{"formula": "ErNiSb", "sg": "F-43m", "case": "on the lattice of ErNiBi", "xc": "r2SCAN", "elastic-constant Debye temperature TD [K]": 285.2}
{"formula": "KHfTe₂", "sg": "No. 160", "xc": "PBEsol", "elastic-constant Debye temperature TD [K]": 191.8}
{"formula": "Au₄TiCu", "sg": "No. 38", "case": "1 + 1 superlattice", "xc": "EAM (force field)", "elastic-constant Debye temperature TD [K]": 193.2}
{"formula": "TaNb₅Ru₆", "sg": "No. 71", "xc": "PBEsol", "elastic-constant Debye temperature TD [K]": 379.4}
{"formula": "AgAuS₂", "sg": "No. 12", "xc": "rev-vdW-DF2", "elastic-constant Debye temperature TD [K]": 161.2}
{"formula": "Mn3Co4", "sg": "I4mm", "xc": "MEAM (force field)", "elastic-constant Debye temperature TD [K]": 307.6}
{"formula": "LuNi₂TaO₆", "sg": "No. 146", "xc": "CAM-B3LYP", "elastic-constant Debye temperature TD [K]": 467.4}
{"formula": "WRhNi2", "sg": "P4/mmm", "xc": "r2SCAN", "elastic-constant Debye temperature TD [K]": 375.6}
{"formula": "Lu₂C", "sg": "No. 166", "xc": "HSE06", "elastic-constant Debye temperature TD [K]": 274.9}
{"formula": "ordered Rb₀.₅K₀.₅AsF₄", "sg": "No. 5", "xc": "SevenNet-l3i5 (machine-learned potential)", "elastic-constant Debye temperature TD [K]": 152.5}
{"formula": "Sr2CoAl", "sg": "R3m", "xc": "r2SCAN", "elastic-constant Debye temperature TD [K]": 161.8}
{"formula": "PbAlBHfSe₆", "sg": "No. 146", "xc": "MACE-MPA-0+D3(BJ) (machine-learned potential)", "elastic-constant Debye temperature TD [K]": 165.8}
{"formula": "MnCu₂Ag₂ZnAl₂", "sg": "No. 99", "case": "1 + 1 superlattice", "xc": "PET-OMat-S (machine-learned potential)", "elastic-constant Debye temperature TD [K]": 295.5}
{"formula": "Na₂TlCl₃", "sg": "No. 71", "xc": "HSE06", "elastic-constant Debye temperature TD [K]": 173.8}
{"formula": "TaCu₂", "sg": "No. 69", "xc": "MACE-MPA-0 (machine-learned potential)", "elastic-constant Debye temperature TD [K]": 298.8}
{"formula": "Mg₂LaPd", "sg": "No. 63", "xc": "PBEsol", "elastic-constant Debye temperature TD [K]": 260.2}